When PdIrY2Si4 (No. 38) is calculated with DFT (r2SCAN), the ε2 at 3 eV excluding the intraband (Drude) term is 11 and the ε2 at 5 eV excluding the intraband (Drude) term is 7.6.
When Ag2Pd2Y3 (No. 65) is calculated with DFT (r2SCAN), the ε2 at 0.5 eV excluding the intraband (Drude) term is 75, the ε2 at 0.75 eV excluding the intraband (Drude) term is 37, the ε2 at 1 eV excluding the intraband (Drude) term is 22, the ε2 at 1.25 eV excluding the intraband (Drude) term is 16, the ε2 at 1.5 eV excluding the intraband (Drude) term is 14 and the ε2 at 2 eV excluding the intraband (Drude) term is 10.